First-principles data

## Sc2PdAu in P4/mmm
DFT-r2SCAN results
DOS at the Fermi level (SOC included): 0.59 per eV per atom